Computed values

* Sr2CuWO6 (I4/m): r2SCAN mn* parallel to the (001) plane 1.6 m0
* Gd4Cr4O11 (P1): r2SCAN+U me* (16° from [1−10]) 0.89 m0, me* (14° from [110]) 1.6 m0, me* (2° from [001]) 7.8 m0
* Rb2MgBrCl3 (Immm): r2SCAN+rVV10 electron m* (∥ b) 0.38 m0, a-axis electron effective mass 0.40 m0, electron effective mass me* along the c direction 0.44 m0
* Cs3Sn2Cl7 (I4/mmm, no. 139): r2SCAN+rVV10 mn* parallel to the (001) plane 0.23 m0, electron effective mass me* along the c direction 7.7 m0
* LaYTeO6 (P-31c, no. 163): r2SCAN mn* parallel to the (001) plane 1.8 m0, electron effective mass me* along the c direction 1.3 m0
* RbAg2Be2F7 (R32): r2SCAN mn* parallel to the (001) plane 0.75 m0, electron effective mass me* along the c direction 1.7 m0
* CsLiHgTe2 (I-4m2, no. 119): r2SCAN+rVV10 mn* parallel to the (001) plane 0.18 m0, electron effective mass me* along the c direction 0.15 m0
* C18H16B2F8N4 (P-1): r2SCAN+rVV10 me* (20° from [10−1]) 3.0 m0, me* (15° from [101]) 8.2 m0, electron effective mass at 9° from the normal to the ac plane 32 m0
* BiOSe (I4/mmm, no. 139): r2SCAN mn* parallel to the (001) plane 0.22 m0, electron effective mass me* along the c direction 0.89 m0
* Na3GeSe3 (P21/c): r2SCAN+rVV10 electron m* (∥ b) 0.69 m0, effective mass of conduction electrons along a direction inclined 11° to the reciprocal lattice vector a* 0.83 m0, me* (11° from [001]) 1.9 m0
* LaCuSnS3 (P21/m): r2SCAN me* (9° from [001]) 0.67 m0, electron m* (∥ b) 0.99 m0, effective mass of conduction electrons along a direction inclined 9° to the reciprocal lattice vector a* 1.4 m0
* yttrium chromate(VI) (P-1, no. 2): r2SCAN effective mass of conduction electrons along a direction inclined 15° to the reciprocal lattice vector a* 3.0 m0, me* at 10° from b 5.9 m0, me* at 3° from the ab-plane normal 14 m0
* Na4PbSi2S6 (C2, no. 5): r2SCAN effective mass of conduction electrons along a direction inclined 7° to the reciprocal lattice vector a* 0.51 m0, electron m* (∥ b) 0.59 m0, me* (7° from [001]) 2.0 m0
* La5As2O10Cl (C2/m): r2SCAN me* at 11° from the ab-plane normal 0.93 m0, electron m* (∥ b) 1.2 m0, electron effective mass at 11° from the a axis 1.3 m0
* C10H13BrN2O4 (P21): r2SCAN+rVV10 electron m* (∥ b) 5.6 m0, a-axis electron effective mass 12 m0
* K3PuBr7 (Cm, no. 8): r2SCAN+rVV10 [101]-direction electron mass 8.7 m0, me* (11° from [10−1]) 37 m0